Q: What does r2SCAN give for SrZnOTe [P63mc] (remark: signs depend on the cell's orientation)?
A: The r33^ion is 1.47 pm/V, the r51^ion is 0.81 pm/V and the r13^ion is 0.41 pm/V.

Task: estimate the r2SCAN result for Cu2ZnTiS4 [I-42m] (remark: signs depend on the cell's orientation).
Answer: r41^ion 1.19 pm/V and r63^ion 0.44 pm/V

Q: What does r2SCAN give for Zn2Si2As3P [C2] (remark: signs depend on the cell's orientation)?
A: The r61^ion is 0.27 pm/V, the r12^ion is 0.29 pm/V, the r43^ion is -0.27 pm/V, the r32^ion is -0.30 pm/V, the r41^ion is -0.15 pm/V and the r63^ion is -0.16 pm/V.

Q: What does r2SCAN give for Ca2GeP2 [Cmc21] (remark: signs depend on the cell's orientation)?
A: The r33^ion is 0.15 pm/V, the r51^ion is -0.85 pm/V, the r42^ion is -0.54 pm/V, the r23^ion is 0.11 pm/V and the r13^ion is 0.07 pm/V.

Task: estimate the r2SCAN result for melilite-type Ba2MgGe2O7 (remark: signs depend on the cell's orientation).
Answer: r41^ion 0.37 pm/V and r63^ion 0.01 pm/V

Q: What does r2SCAN give for LaTaN3 [Cm] (remark: signs depend on the cell's orientation)?
A: The r11^ion is 7.24 pm/V, the r21^ion is 6.18 pm/V, the r31^ion is 5.18 pm/V, the r62^ion is 3.84 pm/V, the r53^ion is 1.23 pm/V and the r51^ion is 0.12 pm/V.

Q: What does r2SCAN and r2SCAN+rVV10 give for MgGaAlTeSe3 [P1] (remark: signs depend on the cell's orientation)?
A: The r41^ion is 0.52 pm/V, the r52^ion is 0.46 pm/V, the r63^ion is -0.11 pm/V, the r11^ion is 0.34 pm/V, the r53^ion is 0.36 pm/V and the r23^ion is 0.13 pm/V.

Q: What does r2SCAN give for CaLa2HfO6 [R3] (remark: signs depend on the cell's orientation)?
A: The r13^ion is -3.69 pm/V, the r11^ion is -1.21 pm/V, the r22^ion is -1.04 pm/V, the r33^ion is 0.37 pm/V, the r51^ion is -0.15 pm/V and the r41^ion is 0.10 pm/V.